Calculated properties

According to PBEsol, TiTa2 [I4/mmm] has a conventional cell volume (6 atoms) of 103.5 Å³ and a volume per atom of 17.24 Å³.